Simulation summary

We ran PET-OMat-S (machine-learned potential) on AuGa$_{3}$ (Pm$\bar{3}$n, cubic) and found that its unit cell volume is 150.1 Å³ and its number of formula units Z is 2.

We ran r²SCAN+rVV10 on tetragonal lead titanate and found that its unit cell volume (Z = 1) is 63.20 Å³.

When Ta$_{4}$Co$_{3}$ (P6/mmm, hexagonal) is calculated with GGA-PBEsol, the unit cell volume (Z = 1) is 98.80 Å³.

When MgZnO$_{2}$ (P3m1, trigonal) is calculated with MACE-MPA-0 (machine-learned potential), the unit cell volume is 49.04 Å³ and the number of formula units Z is 1.

When BaSrTi2O6 (Pm) is calculated with GGA-PBE, the unit cell volume (10 atoms) is 130.3 Å³.

When nickel orthovanadate (Ni$_{3}$V$_{2}$O$_{8}$) (Cmce, orthorhombic) is calculated with BEEF-vdW, the unit cell volume is 574.6 Å³ and the number of formula units Z is 4.

We ran revTPSS on Zr$_{3}$NbN (Pm$\bar{3}$m, cubic) and found that its unit cell volume is 89.91 Å³ and its number of formula units Z is 1.

We ran GGA-PBE on SnPbS$_{2}$ (R$\bar{3}$m, rhombohedral) and found that its unit cell volume (hexagonal axes, 12 atoms) is 318.8 Å³.

When Cu6AuSn (P4/mmm) is calculated with SevenNet-l3i5 (machine-learned potential), the unit cell volume (Z = 1) is 111.2 Å³ and the volume per atom is 13.90 Å³.

We ran GGA-PBEsol on CaAl$_{2}$TiO$_{6}$ (P4/mmm, tetragonal) and found that its unit cell volume (10 atoms) is 95.31 Å³.

We ran DFT-LDA on BaSrNb2O6 (P4/mmm) and found that its unit cell volume (10 atoms) is 129.7 Å³ and its volume per atom is 12.97 Å³.

When 2H-YCuO$_{2}$ (P6$_{3}$/mmc, hexagonal) is calculated with AM05, the unit cell volume (8 atoms) is 121.9 Å³.

When cubic perovskite potassium niobate is calculated with LAK, the unit cell volume (5 atoms) is 64.97 Å³ and the volume per atom is 12.99 Å³.

When Fe2CoNi (P4/mmm) is calculated with GGA-PBEsol, the unit cell volume (4 atoms) is 43.99 Å³.

We ran GGA-PBEsol on BaHfZrOs$_{3}$PtAl$_{2}$ (Pmmn, orthorhombic) and found that its unit cell volume is 343.6 Å³ and its number of atoms in the cell is 18.

We ran PET-OMAD-S (machine-learned potential) on copper indium sulfide (CuInS$_{2}$) (R3m, rhombohedral) and found that its unit cell volume (hexagonal axes) is 248.2 Å³ and its number of atoms in the cell is 12.